Crystal, Symmetry, Case, Theory, Result
SnGe, P-3m1, at 4 GPa, vdW-DF3-opt1, lowest zone-center optical phonon frequency (negative if imaginary) 23.64 cm^-1
Pd4Cr, No. 87, -, r2SCAN meta-GGA, average Bader volume per Cr atom 10.7 Å^3; average Bader volume per Pd atom 15.8 Å^3
Td-MoTe2/1L GaTe contact, -, -, r2SCAN+rVV10, unrelaxed work of separation W_sep 0.225 J/m^2; height of the monolayer above the substrate surface 3.643 Å; work function Φ of the contact 4.821 eV; vacuum level change (sheet-covered minus bare surface) -0.063 eV
MnAmSe2O6Cl, No. 2, -, r2SCAN+U, electric field gradient Vzz at Mn 4.12 ×10²¹ V/m²; Mn-site field-gradient asymmetry parameter 0.84; absolute value of eQV_zz/h at the manganese nucleus 32.9 MHz; Mn NQR frequency ν_NQR (highest line) 8.93 MHz; electric field gradient Vzz at Cl -1.95 ×10²¹ V/m²; Cl-site field-gradient asymmetry parameter 0.98
C10H2F4O2S, No. 2, at 1 GPa, HSE06+D3(BJ), lowest zone-center optical phonon frequency (negative if imaginary) 50.28 cm^-1
CrBaS2, No. 129, "yttrium-for-barium substitution (Y_Ba), site fraction 1/8", r2SCAN meta-GGA, unit-cell edge length a 4.597 Å; cell length c 9.098 Å; average distance from the impurity site to the 14 nearest atoms 3.662 Å; lattice volume change on a per-atom basis -0.978 %
Al5Mn2Zr, No. 139, -, r2SCAN meta-GGA, interband ε2 at 3 eV 16; interband ε2 at 5 eV 12
AlCo3Si5, No. 15, -, r2SCAN meta-GGA, shortest Co–Si bond length 2.28 Å; shortest Co–Al bond length 2.34 Å